Calculated properties

- NdFe4B4 in P42/n, No. 86: r²SCAN unit cell volume (Z = 2) 195.5 Å³
- BaMg2In2 in I4/mmm, No. 139: r²SCAN unit cell volume 299.0 Å³, number of formula units Z 2, volume per atom 29.90 Å³
- HgSiN2 in I-42d, No. 122: PET-OMAD-S (machine-learned potential) unit cell volume 193.7 Å³, number of atoms in the cell 16, volume per atom 12.10 Å³
- AgCu3Ni2Sn2 in Amm2, No. 38: GGA-PBE unit cell volume 236.4 Å³, number of formula units Z 2
- Bi3SbSe6 in R3m, No. 160: HSE06+D3 unit cell volume (hexagonal axes, Z = 3) 806.1 Å³
- In2PbI6 in R3: r²SCAN unit cell volume (hexagonal axes) 1161 Å³, number of formula units Z 3
- Ca2Sc2Si2O in I4/mmm: SevenNet-l3i5 (machine-learned potential) unit cell volume (Z = 2) 285.7 Å³
- TlNaPb2I6 in P4/mmm, No. 123: GGA-PBE unit cell volume 512.7 Å³, number of atoms in the cell 10
- RhIn2 in I4/mcm, No. 140: BEEF-vdW unit cell volume 251.1 Å³, number of formula units Z 4
- Fe2Co2Al in R-3m, No. 166: r²SCAN unit cell volume (hexagonal axes) 174.1 Å³, number of atoms in the cell 15, volume per atom 11.61 Å³
- TaSeS in P63mc: r²SCAN unit cell volume 131.6 Å³, number of formula units Z 2
- Sn2CO6 in C222, No. 21: PET-OMat-S (machine-learned potential) unit cell volume 301.9 Å³, number of atoms in the cell 18
- zircon-type YAsO4 in I41/amd: DFT-LDA unit cell volume 303.1 Å³, number of atoms in the cell 24
- La4Pt3 in R-3c: r²SCAN unit cell volume (hexagonal axes, 42 atoms) 1171 Å³, volume per atom 27.89 Å³
- In2GaNSb2 in P3m1, No. 156: GGA-PBE unit cell volume (6 atoms) 161.8 Å³
- Li2PbI4 in C2/m: SCAN unit cell volume (14 atoms) 528.9 Å³
- PdBeAs in P4/nmm, No. 129: r²SCAN unit cell volume (Z = 2) 84.72 Å³, volume per atom 14.12 Å³
- Ni7GeO12 in P1, No. 1: r2SCAN+U unit cell volume 184.6 Å³, number of formula units Z 1
- MnZnSb in P21/m: r²SCAN unit cell volume (Z = 2) 113.5 Å³, volume per atom 18.91 Å³
- V5Mo4Cr2 in P-1, No. 2: r²SCAN unit cell volume (11 atoms) 153.9 Å³, volume per atom 13.99 Å³
- Na5TlS4 in P21/m: r²SCAN unit cell volume (20 atoms) 470.6 Å³
- Sn6Se5 in C2/m, No. 12: GGA-PBEsol unit cell volume 571.4 Å³, number of atoms in the cell 22
- ordered InAs0.5Sb0.5 in P1, No. 1: MACE-MPA-0 (machine-learned potential) unit cell volume (8 atoms) 263.1 Å³, volume per atom 32.89 Å³
- CoCu in P-6m2, No. 187: GGA-PBEsol unit cell volume (2 atoms) 21.79 Å³